First-principles data

r²SCAN+rVV10 gives Ba3Au4Sb4 [Immm] a mean Bader basin volume (Ba) of 27.7 Å³, a mean Bader basin volume (Au) of 28.8 Å³ and a mean Bader basin volume (Sb) of 30.1 Å³.
r²SCAN with HSE06 band edges gives Sn on Zr's site in monoclinic ZrO2 [P21/c] (remark: further charges may be stable) a transition level above valence band (0/-2) of 4.38 eV and a transition level below conduction band (0/-2) of 0.82 eV.
r2SCAN meta-GGA gives NbNi6Te2 [I4mm] a mean Bader basin volume (Nb) of 12.4 Å³, a mean Bader basin volume (Ni) of 12.0 Å³ and a mean Bader basin volume (Te) of 24.5 Å³.
r2SCAN meta-GGA predicts that Sc13N15 [P4/mmm] has a net magnetic moment of 0.0 μB per atom.
rev-vdW-DF2 gives PtGeS4 [P2/m] a volume of 19 Å³ per atom.
r2SCAN meta-GGA gives CaAg₂ZnF₈ [P1̄, No. 2] a field gradient Vzz (Zn) of -3.08 ×10²¹ V/m², a field gradient's asymmetry (Zn) of 0.93, a quadrupole coupling size (Zn) of 9.08 MHz and a highest NQR line (Zn) of 2.43 MHz.
r2SCAN meta-GGA gives ScPd₄Au [Cmmm, No. 65] a wavelength (dip in reflectance) of 700 nm and a reflectance (dip in reflectance) of 53 %.
DFT-LDA gives V2S3Se [Pm] a density of states within about 0.2 eV of the Fermi level of 0.697 states/eV per atom, a spin polarisation near the Fermi level of 8.61 % and a largest spin moment on one atom of 0.668 μB.